First-principles data

According to r²SCAN, monoclinic In5AlO4 in C2/m, monoclinic has a cell volume of 660.8 Å³ and a number of formula units Z of 4.